Computed values

| compound | symmetry | system | method | result |
|---|---|---|---|---|
| RhLaCaGe2 | C2/m | - | r2SCAN | electrons per atom (filled shells, La 5d) 2.0; band centre from the Fermi level (filled shells, La 5d) -2.37 eV; electrons per atom (filled shells, La 4f) 0.2; band centre from the Fermi level (filled shells, La 4f) -1.42 eV; electrons per atom (filled shells, Rh 4d) 8.5; band centre from the Fermi level (filled shells, Rh 4d) -2.26 eV |
| CmO2 | Fm-3m | -1.5% (111) biaxial strain | PBEsol+U | largest spin moment on one atom 6.435 μB |
| IrCaF6 | C2/m | - | r2SCAN+rVV10 | calculated band gap 0.6 eV |
| C15 Mo2Hf | - | - | BEEF-vdW | net moment 0.0 μB per atom |